Calculated properties

1. monoclinic C5H4Br2OS2 (C2/c), at 3 GPa: evGW0@r2SCAN calculated smallest direct gap 4.121 eV